First-principles data

SOGGA predicts that HfGeS2 (R-3m) (on the lattice of HfSnS2) has a calculated band gap of 0.00 eV. r2SCAN predicts that neutral Cs_Rb in CsRbCa2Bi2 (P4mm) (supercell size: 24 atoms) has a calculated widest gap near the Fermi level of 1.457 eV and a calculated gap between filled and empty levels of 1.457 eV.